Computed values

| Crystal | Symmetry | Case | Functional | Remark | Result |
|---|---|---|---|---|---|
| Y2ZrS5 | Pnma | - | DFT (r2SCAN) | - | single-crystal elastic constant C11 131 GPa; single-crystal elastic constant C12 67.4 GPa; single-crystal elastic constant C13 56.1 GPa; single-crystal elastic constant C22 171 GPa; single-crystal elastic constant C23 57.5 GPa; single-crystal elastic constant C33 151 GPa |
| Cu2HgSnTe4 | I-42m, no. 121 | cadmium interstitial defect (Cd(i)) | the study of a defect (r2SCAN, against HSE06's band edges) | - | defect formation enthalpy at mid-gap E_F under the growth conditions most favourable to the defect 1.58 eV; midgap interstitial formation energy E_form relative to the elemental phase 0.74 eV |
| La4AsTe2Se | P2/m | - | r2SCAN+rVV10 | - | ratio of absorption cross-section to particle volume for a small sphere suspended in water at wavelengths of 400 to 700 nm 11 μm²/μm³; ratio of absorption cross-section to particle volume for a small sphere suspended in water at wavelengths of 700 to 1350 nm 23 μm²/μm³ |
| zinc-blende SiGe | F-43m | P on Si's site next to a vacancy of Si, an ordered alloy | hybrid DFT (HSE06) | P_Si–v_Si(-1) can rearrange into a lower defect; P_Si–v_Si can rearrange into a lower defect; another spin is within 0.1 eV | spin magnetic moment in the -1 charge state 2 μB |
| SrCdSn2Cl8 | P-1 | - | r2SCAN+rVV10 | - | average Bader charge of Sr 1.65 e; average Bader charge of Cd 1.25 e; average Bader charge of Sn 1.36 e; average Bader charge of Cl -0.70 e |
| LiNbRhGa | F-43m | - | MACE-MPA-0 (machine-learned potential) | - | minimum optical phonon frequency ω_min at the Γ point (imaginary modes negative) 196.3 1/cm |
| ThPt3 | Pm-3m, no. 221 | - | DFT (r2SCAN) | - | G-modulus 40 GPa; modulus of elasticity 112 GPa |
| NiGe2 | Cmce, no. 64 | (001) surface plane, terminated by half a plane of Ge over Ge | DFT (r2SCAN) | - | E_surf 0.94 J m-2 |
| amorphous Si0.62Sr0.38O0.861N0.506 | - | - | r2SCAN+rVV10 | a learned potential made the glass | minimum thermal conductivity at room temperature (Cahill-Pohl model) 1.0 W/m-K; high-temperature limit of the Cahill-Pohl minimum thermal conductivity 1.2 W/m-K; longitudinal sound velocity v_l 5.76 km s⁻¹; shear sound velocity 3.18 km s⁻¹ |
| γII-Li2FeSiO4 | - | - | r2SCAN+U | - | bulk modulus 88 GPa |
| RaAl2Sb2O7 | R32, no. 155 | - | DFT (r2SCAN) | - | effective mass of conduction electrons within the a–b plane 0.62 m_e; conduction-band effective mass along c 23 m_e |
| YIrIn5 | P4/mmm, no. 123 | (112) surface plane, terminated by 2 In over YIrIn | DFT (r2SCAN) | - | isotropic surface stress f (tensile positive) 2.2 N/m |